Within r²SCAN, a (103)-oriented AgO4Ru surface (No. 88) (outermost layer AgO, subsurface O) is found to have a half the trace of the surface stress tensor (tensile positive) of 0.3 N/m.
Within r2SCAN+U, a (100)-oriented O5PSnV surface (No. 2) (outermost layer O, subsurface Sn) is found to have a half the trace of the surface stress tensor (tensile positive) of 1.2 N/m.
Within r2SCAN+U, a (10-2)-oriented CoF6Sr2 surface (No. 14) (outermost layer F, subsurface F and Sr) is found to have a half the trace of the surface stress tensor (tensile positive) of -0.4 N/m.
Within r²SCAN, the (010) surface plane of Ag2TeO3 (silver tellurite) (No. 14) (outermost layer O, subsurface Ag) is found to have a half the trace of the surface stress tensor (tensile positive) of 0.4 N/m.
Within r²SCAN, the (101) surface of MnP-type WP (Pnma) (ending in P over P and W) is found to have a half the trace of the surface stress tensor (tensile positive) of 2.0 N/m.
a (100)-oriented B2CrTa2 surface (No. 127) (outermost layer a half-occupied layer of Cr, subsurface B) was studied in r²SCAN, where its half the trace of the surface stress tensor (tensile positive) equals 2.8 N/m.
a (010)-oriented Sn2Zr surface (No. 70) (outermost layer Sn, subsurface Zr) was studied in r²SCAN, where its half the trace of the surface stress tensor (tensile positive) equals 0.7 N/m.
The (010) surface of SrTi2O5 (Cmcm) (ending in 2 O over Sr) was studied in r²SCAN, where its half the trace of the surface stress tensor (tensile positive) equals 3.9 N/m.
The (110) surface of Y2MgGe2 (P4/mbm) (ending in half a plane of Mg over Y) was studied in r²SCAN, where its half the trace of the surface stress tensor (tensile positive) equals 0.9 N/m.
The (100) surface of BiScO3 (C2/m) (ending in O over Bi) was studied in r²SCAN, where its half the trace of the surface stress tensor (tensile positive) equals 0.0 N/m.
Within r²SCAN, a (110)-oriented Ruddlesden-Popper strontium orthotitanate surface (No. 139) (outermost layer a half-occupied layer of O, subsurface Sr2TiO2) is found to have a half the trace of the surface stress tensor (tensile positive) of 0.5 N/m.
a (103)-oriented La3N6Ta2 surface (No. 139) (outermost layer La, subsurface 2 N) was studied in r²SCAN, where its half the trace of the surface stress tensor (tensile positive) equals 2.2 N/m.
Within r2SCAN+U, a (001)-oriented Al2Ca2HMnO13Si3 surface (No. 11) (outermost layer a half-occupied layer of Al, subsurface CaO) is found to have a half the trace of the surface stress tensor (tensile positive) of 1.2 N/m.
Within r²SCAN, the (001) surface plane of ScGe2 (scandium digermanide) (No. 63) (outermost layer a half-occupied layer of ScGe2, subsurface ScGe2) is found to have a half the trace of the surface stress tensor (tensile positive) of 1.4 N/m.
a (31-1)-oriented Ag2SnSr2 surface (No. 15) (outermost layer Ag, subsurface Ag and Sr) was studied in r²SCAN, where its half the trace of the surface stress tensor (tensile positive) equals 0.7 N/m.
Within r²SCAN, a (10-11)-oriented FeNi3 surface (No. 194) (outermost layer 2 Ni, subsurface FeNi) is found to have a half the trace of the surface stress tensor (tensile positive) of 2.1 N/m.